{"compound": "Ta5Ru6Pd", "space_group": "Immm, #71", "method": "r2SCAN meta-GGA", "reflectance (450 nm) [%]": 57, "reflectance (550 nm) [%]": 57, "reflectance (633 nm) [%]": 56, "reflectance (650 nm) [%]": 56}
{"compound": "LiPuN2", "space_group": "I4_1/amd, #141", "method": "r2SCAN meta-GGA", "site moments (Pu) [μB]": 2.99, "site moments (N) [μB]": -0.23}
{"compound": "KYTe2", "space_group": "R-3m, #166", "method": "r2SCAN+rVV10", "electron effective mass [m_e]": 0.50}
{"compound": "Pt3Rh", "space_group": "P-6m2, #187", "system": "at the lattice parameters of Pt3Au", "method": "r2SCAN+rVV10", "magnetic moment [μB/atom]": 0.63}
{"compound": "BaSr2In3", "space_group": "P4/mmm, #123", "method": "r2SCAN meta-GGA", "plasma frequency [eV]": 4.80, "rms Fermi velocity [×10⁵ m/s]": 7.18, "resistivity times mean free path [×10⁻¹⁶ Ω m²]": 16.0, "lowest plasma frequency [eV]": 4.38, "highest plasma frequency [eV]": 5.00, "resistivity times mean free path along best axis [×10⁻¹⁶ Ω m²]": 14.8}
{"compound": "C38H30S2", "space_group": "P-1, #2", "method": "r2SCAN+rVV10", "volume [Å³/atom]": 9.5}
{"compound": "C15 EuPt2", "method": "r2SCAN meta-GGA", "plasma frequency [eV]": 4.10, "rms Fermi velocity [×10⁵ m/s]": 3.62, "resistivity times mean free path [×10⁻¹⁶ Ω m²]": 11.9, "spin polarisation of current [%]": -8}
{"compound": "GdTeAt", "space_group": "Pmmn", "method": "r2SCAN+rVV10", "Curie Weiss temperature [K]": -18}
{"compound": "L21 Pd2HfGa", "method": "optB88-vdW", "magnetic moment [μB/atom]": 0.00}
{"compound": "Ba2HOBr", "space_group": "P3m1, #156", "method": "r2SCAN+rVV10", "rms displacement along one axis at 298 K (Ba) [Å]": 0.105, "rms displacement along one axis at 298 K (O) [Å]": 0.119, "rms displacement along one axis at 298 K (H) [Å]": 0.173, "rms displacement along one axis at 298 K (Br) [Å]": 0.129}
{"compound": "C32H28Cu2N4O12", "space_group": "P-1, #2", "method": "r2SCAN+rVV10", "electrons per atom (filled shells, C 2p)": 2.6, "band centre from the valence band top (filled shells, C 2p) [eV]": -5.33, "electrons per atom (filled shells, O 2p)": 4.8, "band centre from the valence band top (filled shells, O 2p) [eV]": -3.72}
{"compound": "TiSn6F16", "space_group": "C2/c, #15", "method": "r2SCAN+rVV10", "field gradient Vzz (Ti) [×10²¹ V/m²]": 0.81, "field gradient's asymmetry (Ti)": 0.12, "quadrupole coupling size (Ti) [MHz]": 4.85, "highest NQR line (Ti) [MHz]": 1.04}
{"compound": "C10Br22", "space_group": "P-1, #2", "method": "HISS", "remark": "doubtful: the cells may differ in a second way, such as a distortion that only some of them made, so their differences needn't come from the stated change", "calculated band gap [eV]": 0.00}
{"compound": "CsAlP2Se2S5", "space_group": "C2, #5", "method": "r2SCAN+rVV10 shifted to the HSE06 gap", "onset of direct absorption at 1 per μm [eV]": 3.39, "calculated onset above band gap [eV]": 0.18, "onset of direct absorption at 10 per μm [eV]": 3.66, "direct absorption at 589 nm [per μm]": 0.00, "efficiency of an ideal solar cell 0.5 μm thick by direct absorption [%]": 1.8}
{"compound": "Pb3Zr2TiO9", "space_group": "P3m1, #156", "method": "HSE06 hybrid DFT", "calculated band gap [eV]": 4.01}
{"compound": "In2GaAs2Sb", "space_group": "P3m1, #156", "system": "uniaxially strained by -0.8% along [0001]", "method": "TM", "density of states within about 0.2 eV of the Fermi level [states/eV per atom]": 0.059, "energy relative to the unstrained cell [meV/atom]": -0.133, "uniaxial stress, positive in tension [GPa]": -0.447}